Q: What does PET-OMat-S (machine-learned potential) give for GePtSiTa2 in I4/m, tetragonal?
A: The shear modulus (Hill average) is 66.68 GPa, the Young's modulus (Hill average) is 179.1 GPa, the elastic constant C11 is 288.9 GPa, the elastic constant C12 is 155.3 GPa, the elastic constant C13 is 146.6 GPa and the elastic constant C33 is 246.6 GPa.